Simulation summary

orthorhombic InGaAs$_2$ in #26; MS1 (remark: doubtful: it includes the strain energy of another functional's geometry); formation energy: -0.28 eV/atom
monoclinic Rb$_4$(O$_2$)$_2$Cl in #10; r²SCAN+rVV10; distance to the next valence band of its spin: 0.01 eV
BaMg2O3 in Immm, (100) surface, 3.5 Å film; LDA; theoretical smallest direct gap: 2.419 eV
tetragonal Cd$_2$SnGeP$_4$ in #82, vanadium substitutional on Sn, defect formation energy minimized over growth conditions; r²SCAN with HSE06 band edges; formation energy with Fermi level at valence band top (charge +1): 1.29 eV; formation energy with Fermi level at valence band top (charge 0): 1.39 eV; formation energy with Fermi level at valence band top (charge -1): 2.10 eV; formation energy with Fermi level at valence band top (charge -2): 4.06 eV
LaBiO3 in C2/c; r2SCAN; powder d: 0.00 pm/V; largest d with pump and harmonic polarised alike: 0.00 pm/V
orthorhombic GeO in #31, at T = 600 K; r²SCAN+rVV10; median free path (heat carriers): 18 nm; median speed (heat carriers): 2.8 km/s; median lifetime (heat carriers): 6.2 ps
orthorhombic Ba$_2$NbO$_3$N in #63; r²SCAN with spin–orbit coupling; valence spin splitting: 0.00 meV; valence spin splitting coefficient α: 0.00 eV Å; conduction spin splitting: 0.00 meV; conduction spin splitting coefficient α: 0.00 eV Å
Sr2Pt2Sn in Immm; r2SCAN; interband ε2 (0.5 eV): 31; interband ε2 (0.75 eV): 21; interband ε2 (1 eV): 22; interband ε2 (1.25 eV): 23; interband ε2 (1.5 eV): 18; interband ε2 (2 eV): 11